Calculated properties

We ran r²SCAN+rVV10 on CsNb6Te8 (P-3) and found that its conventional cell volume (Z = 1) is 379.8 Å³.